Computed values

Task: estimate the r²SCAN result for potassium strontium fluorocarbonate in P-6m2, hexagonal (remark: signs depend on the cell's orientation).
Answer: ionic Pockels tensor component r22^ion -3.49 pm/V

Q: What does MS1 give for LiBiOSe in P4/nmm (-1.5% biaxial strain in the (001) plane)?
A: The atomic volume is 17.5 A^3/atom.

Task: estimate the MACE-MPA-0 (machine-learned potential) result for gamma′-AlPt3 (-2.25% uniaxial strain along [111]).
Answer: lowest zone-center optical phonon frequency (negative if imaginary) 90.18 cm⁻¹

Task: estimate the r²SCAN result for Ca2ScNi7P3 in I-4m2.
Answer: imaginary part of the dielectric constant due to interband transitions at 3 eV 10 and imaginary part of the dielectric constant due to interband transitions at 5 eV 6.6

Q: What does r²SCAN give for La3NiPt in P21/m?
A: The shear modulus of elasticity is 14 GPa and the tensile modulus is 39 GPa.

Task: estimate the r2SCAN+rVV10 with HSE06 band edges result for the beryllium self-interstitial (Be_i) in BeHg4Se5 in I-4, tetragonal (in the growth that favours it most) (remark: further charges may be stable).
Answer: formation energy at the VBM for charge state +2 0.18 eV, formation energy at the VBM for charge state +1 0.79 eV and formation energy at the VBM for charge state 0 1.40 eV

Q: What does r²SCAN give for HgCd2Mg3Te6 in P3m1, trigonal?
A: The theoretical minimum vertical band gap is 1.030 eV.

Task: estimate the r2SCAN+D3(BJ) result for TiCdLi2O4 in I-4, tetragonal.
Answer: ⟨ε∞⟩ 3.549, isotropically averaged refractive index n(λ → ∞) 1.884 and birefringence Δn (ne − no) 0.068

Task: estimate the HSE result for a gallium atom occupying a silicon lattice site adjacent to a gallium atom occupying a silicon lattice site (Ga_Si–Ga_Si) in α-quartz silicon(IV) oxide.
Answer: binding energy of the complex (> 0 is attractive) for Ga_Si⁰ + Ga_Si⁰ -> (Ga_Si-Ga_Si)⁰ 0.84 eV, binding energy of the complex (> 0 is attractive) for Ga_Si⁻ + Ga_Si⁰ -> (Ga_Si-Ga_Si)⁻ 0.78 eV and binding energy of the complex (> 0 is attractive) for Ga_Si⁻ + Ga_Si⁻ -> (Ga_Si-Ga_Si)²⁻ -1.22 eV

Task: estimate the r²SCAN result for Ta2Ca2O6F in Fd-3m, cubic.
Answer: net magnetic moment μ 0.09 μ_B/atom

Task: estimate the r2SCAN+rVV10 result for Fd-3m YIr2(110) on Fm-3m PbSe(110).
Answer: minimum atom–atom distance between film and substrate 2.47 angstrom

Q: What does r2SCAN with hybrid band edges give for amorphous Ga0.8Tm0.2O1.5 on GaN (remark: a learned potential made the glass; this method failed a lab check: barrier for electrons; 4f levels left out)?
A: The conduction band offset (insulator relative to the semiconductor) is 0.668 eV.

Task: estimate the r²SCAN result for ZrTiC2 in R-3m.
Answer: CIELAB lightness L* 73, a* coordinate in CIELAB color space 1, color parameter b* 3 and CIE 1976 a,b chroma 3

Task: estimate the r2SCAN+U result for TaCoSrO5 in C2/c, monoclinic.
Answer: mean atoms-in-molecules (AIM) charge on Sr 1.66 e, mean atoms-in-molecules (AIM) charge on Co 1.67 e, mean atoms-in-molecules (AIM) charge on Ta 3.05 e and mean atoms-in-molecules (AIM) charge on O -1.28 e

Q: What does r2SCAN+rVV10 give for the (11-20) surface of K6CoS4 in P63mc (ending in K over KS)?
A: The energy separation of unfilled surface states below the conduction-band bottom is 0.28 eV and the average surface stress (fxx + fyy)/2 (positive in tension) is 0.0 N/m.

Task: estimate the r2SCAN+rVV10 result for tribarium dinitride in P-3m1, trigonal.
Answer: N local moment 0.10 Bohr magnetons

Q: What does optB88-vdW give for PtTiCuAl in P42/mmc?
A: The atomic volume is 14.4 A^3/atom.

Q: What does HSE give for K6Br2Cl3F in C2/m?
A: The theoretical smallest direct band-gap energy Eg,dir is 5.92 eV and the bandgap calculated with spin–orbit coupling (SOC) is 5.83 eV.

Task: estimate the r2SCAN+U result for BiFeO4 in Cmmm.
Answer: K0 177 GPa

Task: estimate the HSE result for ReTaGe in P-62m, hexagonal.
Answer: E_form -0.27 eV per atom

Q: What does r²SCAN give for NbP in Pnma (on the lattice of WP)?
A: The lowest zone-center optical phonon frequency (negative if imaginary) is 144.1 cm⁻¹.

Task: estimate the GGA-PBEsol result for VNa2AgSe4 in I-42m, tetragonal (on the lattice of KNa2VSe4).
Answer: electron effective mass m* 0.42 m0

Q: What does r²SCAN give for Ca3AgGa3Si2 in P-62m?
A: The density of states at the Fermi level is 0.18 per eV per atom.

Task: estimate the r2SCAN+rVV10 result for YK3Sb2Te6 in C2/m, monoclinic.
Answer: 5s-projected electron count per Te site in the occupied bands 1.8, occupied Te 5s band center relative to the valence band maximum -10.35 eV, 5p-projected electron count per Te site in the occupied bands 4.7 and occupied Te 5p band center relative to the valence band maximum -1.74 eV

Task: estimate the r²SCAN result for Pt4Sr5 in C2/m, monoclinic.
Answer: E_form -0.82 eV per atom

Q: What does r²SCAN give for Rh5Ga3O12 in P1, triclinic (temperature: 300)?
A: The κL along c at 300 K (r2SCAN-BTE) is 17.79 W/m·K.

Q: What does BEEF-vdW give for CoWZrSi2 (100) in I-4m2, tetragonal (5.6 Å film)?
A: The N(E) within ~0.2 eV of EF is 0.793 states/eV per atom, the spin polarisation near the Fermi level is -0.11 % and the highest spin magnetic moment among all atomic sites is 0.361 Bohr magnetons.

Task: estimate the LDA result for Mg2Cd2Se2TeS in P1.
Answer: orientationally averaged effective hole mass (harmonic average) 0.324 m0

Q: What does r²SCAN give for Mn4TaSc in R3m, rhombohedral?
A: The first-neighbor distance r(Mn–Mn) is 2.46 angstrom, the Sc–Mn nearest-neighbor distance is 2.85 angstrom and the Ta–Mn nearest-neighbor distance is 2.90 angstrom.

Q: What does r2SCAN+rVV10 give for InBa4P4 in P42/nmc, tetragonal?
A: The volume-normalized absorption cross section of a small nanosphere in water (400–700 nm) is 8.7 μm²/μm³ and the volume-normalized absorption cross section of a small nanosphere in water (700–1350 nm) is 4.1 μm²/μm³.

Q: What does HSE give for BaGeP2 in I-42d, tetragonal?
A: The theoretical smallest direct band-gap energy Eg,dir is 1.32 eV and the bandgap calculated with spin–orbit coupling (SOC) is 1.12 eV.

Task: estimate the r2SCAN+rVV10 result for Ni3P2Se8 in P-3m1, trigonal (at 300 K).
Answer: lattice contribution to the thermal conductivity along a within one grain of size 100 nm 1.4 W/m·K, b-axis lattice thermal conductivity of a single 100 nm grain 1.4 W/m·K and grain-interior phonon thermal conductivity parallel to c at 100 nm grain size 0.97 W/m·K